Calculated properties

| compound | space group | theory | result |
|---|---|---|---|
| AgCrGeS4 | C2/m | DFT (r2SCAN) | net moment per formula unit 0.00 μB |
| Cu11Mn13O32 | R32 | r²SCAN+U | net moment per formula unit 28.0 μB |
| MgNi$_3$O$_6$ | R3 | r²SCAN+U | total magnetic moment 2.0 μB/formula unit |
| zircon-type CeSiO$_4$ | - | r²SCAN+U | magnetic moment 0.00 μB/formula unit |